crystal  space group  method  result
AgSnSe2  R-3m  DFT-r2SCAN  unit-cell volume (hexagonal axes) 276.6 Å³; number of formula units Z 3; volume per atom 23.05 Å³
trigonal ZrSrTeO₆  P312  DFT-r2SCAN  volume of the unit cell 133.9 Å³; number of formula units Z 1
monoclinic Sn₃TiS₆Se₂  Cm  MACE-MPA-0 (machine-learned potential)  cell volume V 573.0 Å³; number of atoms in the cell 24
orthorhombic PbO  Aem2  r2SCAN+rVV10  cell volume V 149.6 Å³; number of atoms in the cell 8
Pb2SiO3(TeO3)  Pmc21  DFT-r2SCAN  cell volume V (20 atoms) 365.0 Å³
Sn2Ge2Si3  R3m  DFT-PBEsol  unit cell volume (hexagonal axes) 1034 Å³; number of atoms in the cell 42
Ga3AlSb4  Amm2  DFT (LDA)  volume of the conventional unit cell 446.8 Å³; number of formula units Z 2; volume per atom 27.93 Å³
hexagonal NiZr₂SbP  P6₃/mmc  DFT-PBEsol  unit-cell volume (Z = 2) 179.9 Å³; volume per atom 17.99 Å³
rhombohedral HfSnO₃  R3m  LAK  cell volume V (hexagonal axes) 218.9 Å³; number of formula units Z 3
monoclinic NbTaV₂C₄  P2/m  PET-OMat-S (machine-learned potential)  volume of the unit cell 81.74 Å³; number of formula units Z 1
β-GaSe  P6₃/mmc  PET-OMAD-S+D3(BJ) (machine-learned potential)  conventional cell volume 183.5 Å³; number of atoms in the cell 8; volume per atom 22.93 Å³
tetragonal AlKF₄  P4/mmm  DFT-r2SCAN  conventional cell volume 80.76 Å³; number of formula units Z 1
bcc Mg  -  AM05  unit-cell volume 44.87 Å³; number of atoms in the cell 2
triclinic Cu₅Mn₂P₄O₁₈H₂  P-1  r2SCAN+U  unit cell volume 328.0 Å³; number of formula units Z 1
orthorhombic HfK₂S₃  Cmc2₁  DFT-PBE  volume of the unit cell (24 atoms) 708.7 Å³; volume per atom 29.53 Å³
tetragonal PdLa₂BaO₅  P4/mbm  DFT-r2SCAN  cell volume (Z = 2) 281.7 Å³